{"formula": "ordered Cd0.5Zn0.5S0.125Te0.875", "sg": "Cm", "case": "ε_biax = +1% in the (100) plane", "xc": "PBE", "d_max from Zn to its first coordination shell [Å]": 2.752, "ε_⊥ (normal to the (100) plane) [%]": -1.027}